First-principles data

Crystal; Symmetry; Method; Direct absorption edge (α = 1 μm⁻¹) [eV]; Theoretical offset of the absorption onset above the band gap [eV]; Direct absorption edge (α = 10 μm⁻¹) [eV]; Direct-transition absorption coefficient α(589 nm) [per μm]; Theoretical maximum power conversion efficiency of a 0.5 μm thick solar cell from direct absorption [%]
NaPuSn2Br8; P-1; r²SCAN+rVV10 shifted to the HSE06 gap; 3.09; 0.35; 4.97; 0.00; 2.4
C13H20N2O5; #15; r²SCAN+rVV10 shifted to the HSE06 gap; 4.65; 0.25; 5.41; 0.00; 0.0
Cl6 In2 La1 Rb1; #146; r²SCAN+rVV10 shifted to the HSE06 gap; 4.39; 0.16; 4.61; 0.00; 0.0
H1 Mo1 Na1 O5 Zn1; #62; r²SCAN shifted to the HSE06 gap; 4.95; 0.24; 5.26; 0.00; 0.0
C9H22ClNO6; #2; r²SCAN+rVV10 shifted to the HSE06 gap; 7.60; 0.17; 8.14; 0.00; 0.0
Al1 As1 O6 Zn2; #15; r²SCAN shifted to the HSE06 gap; 4.43; 0.12; 5.19; 0.00; 0.0
B1 Gd1 O5 Si1; #144; r²SCAN shifted to the HSE06 gap; 7.39; 0.29; 9.34; 0.00; 0.0
Li1 O6 Sr3 Ta1; #167; r²SCAN shifted to the HSE06 gap; 5.62; 0.22; 5.88; 0.00; 0.0
CaMnInBr5; C2/c; r²SCAN+U+rVV10 shifted to the HSE06 gap; 4.32; 0.23; 4.50; 0.00; 0.0
Br1 I2 Rb1 Sr1; #123; r²SCAN shifted to the HSE06 gap with spin–orbit coupling; 4.54; 0.27; 5.31; 0.00; 0.0
C8H20AuF6N4P; #12; r²SCAN+rVV10 shifted to the HSE06 gap; 4.78; 0.12; 4.79; 0.00; 0.0
Al2 Ca1 O6 Si1; #14; r²SCAN shifted to the HSE06 gap; 6.69; 0.41; 7.92; 0.00; 0.0
Co2Fe3Sb(PO4)6; P1; r²SCAN+U shifted to the HSE06 gap; 3.93; 0.12; 4.21; 0.00; 0.1
C4H20N4O6P2Zn; #14; r²SCAN+rVV10 shifted to the HSE06 gap; 6.45; 0.66; 7.55; 0.00; 0.0
C11H12O7S; #11; r²SCAN+rVV10 shifted to the HSE06 gap; 4.71; 0.22; 4.87; 0.00; 0.0
InGaVF6; P312; r²SCAN+U shifted to the HSE06 gap; 3.78; 0.59; 5.32; 0.00; 1.0